| Compound | Space group | System | Method | Remark | Result |
|---|---|---|---|---|---|
| In0.25Ga0.75As/In0.4375Al0.5625P on In0.25Ga0.75As(001) | - | - | HSE06 + spin-orbit coupling | - | electron barrier from the first layer into the second 0.394 eV; hole barrier from the first layer into the second 0.696 eV; calculated first layer's gap 0.883 eV; calculated second layer's gap 1.97 eV |
| B6 O13 Zn4 | I4̄3m | temperature: 300 | Boltzmann equation in r²SCAN | - | mean width of the phonons, as a share of their frequency, at 300 K by the Boltzmann equation in r2SCAN 0.99 % |
| EuHgGeSe4 | Ama2 | - | r²SCAN+rVV10 | - | gap slope with pressure -8.7 meV/GPa; calculated gap slope with log volume 0.32 eV; calculated least direct gap slope with log volume 0.38 eV; log moment slope with log volume 0.04; hydrostatic bulk modulus 36.7 GPa |
| Ag2 Ba2 Ni1 O2 Se2 | I4/mmm | Agᵢ migration, ion charge: 1, path: the easiest | HSE06 on a learned potential's paths | - | migration barrier 0.02 eV |
| Bi(0001) on a NaTaO₃(001) (orthorhombic perovskite structure) substrate | - | - | r²SCAN+rVV10 | this method failed a lab check: a work of adhesion's change between two substrates | work of separation 0.310 J/m²; work of adhesion (at most twice the metal's surface energy) 0.311 J/m² |
| K₂Te (potassium telluride) | Fm3̄m | absolute temperature 300 K | r²SCAN+rVV10 | - | lattice thermal conductivity 2.9 W/(m K); isotopically pure lattice thermal conductivity 2.9 W/(m K); lattice thermal conductivity in 100 nm grains 1.9 W/(m K); lattice thermal diffusivity 3.2 mm²/s; isochoric heat capacity 0.91 MJ/(m³ K); heat capacity weighted anharmonic linewidth percent of frequency 2.1 |
| F1 I6 Li4 Mn1 | F4̄3m | - | r²SCAN+U+rVV10 | - | site moments (Mn) 4.36 μB; site moments (I) -0.06 μB |
| CuCoRhF₆ (copper cobalt rhodium fluoride) | P312 | - | r2SCAN meta-GGA | doubtful: the run may have ended in a false, metastable or unconverged electronic or spin state | reflectance at 589 nm 19.82 %; refractive index at 589 nm 1.107; extinction coefficient at 589 nm 1.041; refractive index at 193 nm 2.169 |
| Co-Ni-Pt compound Co₂NiPt | P4/mmm | - | r2SCAN meta-GGA | - | volume 12.0 Å³ per atom |
| Cl1 Cs2 F6 Re1 | C2/m | - | r2SCAN meta-GGA | - | electrons per atom (filled shells, Cs 5p) 6.0; band centre from the valence band top (filled shells, Cs 5p) -6.80 eV; electrons per atom (filled shells, Re 5d) 4.0; band centre from the valence band top (filled shells, Re 5d) -5.06 eV; electrons per atom (filled shells, Cl 3p) 5.8; band centre from the valence band top (filled shells, Cl 3p) -0.52 eV |
| LiCe₂GaS₅ (lithium cerium gallium sulfide) | Cmc2₁ | - | r2SCAN meta-GGA | - | hole mass (along a) 18 m_e |
| CdZnTeSe | I212121 | holes | HSE06 + spin-orbit coupling | - | highest power factor over relaxation time (with a coefficient of at least 100 microvolt per K, 300 K) 5.6 ×10¹⁰ W/(m K² s) |